[r2SCAN] Sc4AgZn3 (R-3m): B_0 = 84 GPa
[r2SCAN+rVV10] tin sesquisulfide (Sn2S3) (C2/m, no. 12): lowest zone-centre optic mode frequency (negative when imaginary) = 46.86 cm-1